Calculated properties

According to r²SCAN+SOC, free carriers (electrons) in monoclinic Rb2Se4Te (C2/m, No. 12) (remark: The undoped crystal's own electrons and holes change the coefficient by 10 μV/K or more up to 10¹⁸ per cm³ at 900 K, and the second set's often at heavier doping and lower temperature too. Those values hang on the gap, and on giving electrons and holes the same relaxation time. r2SCAN usually makes a gap too narrow. HSE06 gives these bands a gap of 1.62 eV) has a highest power factor over relaxation time (300 K) of 14 ×10¹⁰ W/(m K² s), a highest power factor over relaxation time (600 K) of 41 ×10¹⁰ W/(m K² s) and a highest power factor over relaxation time (900 K) of 64 ×10¹⁰ W/(m K² s).

According to HSE06, CsFeGaF6 (C2) has a calculated least direct gap of 3.81 eV.

At the PBEsol+DMFT at 600 K with a fixed double counting level, tetragonal Co3Cu5 (P4/mmm, No. 123) (double counting: fixed, bands: pbesol, kelvin: 600) shows a magnetic ions' share of the states at the poorer edge of the gap by DMFT, taken as 0 if there is no gap or a wide band sets it of 0.00 %.

At the PBEsol level, Co2MnGa (P4/mmm) (P4/mmm order with 33% unlike pairs) shows a density of states within about 0.4 eV of the Fermi level of 0.707 states/eV per atom, a spin polarisation near the Fermi level of 61.12 %, a largest spin moment on one atom of 2.614 μB and an energy relative to the Fm-3m order of 68.29 meV/atom. When Co2MnGa (L21, Fm-3m) is measured, the ordered moment is 3 μB (for Mn).

According to r²SCAN, a neutral chromium-site vacancy in tetragonal B2Cr5P (I4/mcm, No. 140) (16l site at (0.17, 0.67, 0.14), under Cr-rich conditions) has a unrelaxed formation energy of 1.73 eV and a change of net moment of -3 μB.

At the HSE06 level, silver replacing cadmium in rhombohedral CdO4U (1/4 substitution) (remark: doubtful) shows a calculated widest gap near the Fermi level of 1.833 eV.

According to r²SCAN, orthorhombic BaCaF6Zn (Imma, No. 74) has an energy above hull of 61 meV/atom, a cohesive energy of 4.84 eV/atom and a density of 4.49 g/cm³.

At the r²SCAN level, orthorhombic GeRhTi (Ima2, No. 46) shows a states at the Fermi level of 0.66 per eV per atom.

According to r²SCAN with hybrid band edges, a monolayer WS2 channel with a BTaO4 dielectric (remark: a learned potential made the glass; this method failed its lab check) has an electron barrier of 1.041 eV and a hole barrier of 3.39 eV.

According to r²SCAN, orthorhombic Au2La3Si3 (Cmcm, No. 63) has an absorption of a small sphere in water (400 to 700 nm) of 16 μm²/μm³ and an absorption of a small sphere in water (700 to 1350 nm) of 6.3 μm²/μm³.

According to r²SCAN+rVV10, Y8PtP3Te4 (R-3m) has a magnetisation of 0.033 T and a spin polarisation at Fermi level of -2 %.

According to r²SCAN, rhombohedral NS3Te4Y8 (R-3m, No. 166) has a plasma frequency of 2.41 eV, a rms Fermi velocity of 4.58 ×10⁵ m/s, a resistivity times mean free path of 41.5 ×10⁻¹⁶ Ω m², a lowest plasma frequency of 1.21 eV, a highest plasma frequency of 2.82 eV and a resistivity times mean free path along best axis of 30.5 ×10⁻¹⁶ Ω m².

At the r²SCAN level, orthorhombic RuSc3 (Pnma, No. 62) shows a states at the Fermi level of 0.68 per eV per atom.

At the r²SCAN+U level, rutile VO2 (P42/mnm) shows a density of 4.67 g/cm³. When it is measured, the density is 4.65 g/cm³ (C4 (rutile type)).

At the r²SCAN level, tetragonal AgSi2Y2 (P4/mbm, No. 127) shows a bulk modulus of 88 GPa.

At the r²SCAN and r²SCAN+rVV10 level, KDy2Cl7 (P21/c) shows a highest polar longitudinal frequency of 281 cm-1.

At the r²SCAN level, trigonal Mn2NiO6 (P-31m, No. 162) shows a magnetic moment of 0.22 μB per atom.

At the HSE06 level, free carriers (electrons) in tetragonal Bi2BrO4Tm (P4/mmm, No. 123) shows a Seebeck coefficient at 900 K (doping 1e+18 per cm³) of -471 μV/K, a Seebeck coefficient at 900 K (doping 1e+19 per cm³) of -277 μV/K and a Seebeck coefficient at 900 K (doping 1e+20 per cm³) of -111 μV/K.

According to r²SCAN, ilmenite NaBiO3 (R-3) (at 600 K) has a frequency below which heat is carried in 100 nm grains (50%) of 58 cm-1 and a frequency below which heat is carried in 100 nm grains (90%) of 179 cm-1.

According to vdW-DF-cx, tetragonal FeMn2Si (P4/mmm, No. 123) has a density of states within about 0.2 eV of the Fermi level of 0.957 states/eV per atom, a mean Fermi velocity of 2.693 10⁵ m/s, a spin polarisation near the Fermi level of -14.75 % and a largest spin moment on one atom of 1.991 μB.

According to r²SCAN, monoclinic KO3RhSr (C2/m, No. 12) has a nearest neighbours (Rh–O) of 1.92 Å, a nearest neighbours (Sr–O) of 2.50 Å and a nearest neighbours (K–O) of 2.72 Å.

At the r²SCAN level, hexagonal IrMg4Y9 (P63/mmc, No. 194) shows a mean Bader charge (Mg) of -0.85 e and a mean Bader charge (Ir) of -3.29 e.

According to BEEF-vdW, Zn4SSe2Te (I-42m) has a volume of 24.5 Å³ per atom.

According to r²SCAN+rVV10, tetragonal In2NiSnTe (P4/mmm, No. 123) has an interband ε2 (3 eV) of 21 and an interband ε2 (5 eV) of 4.9.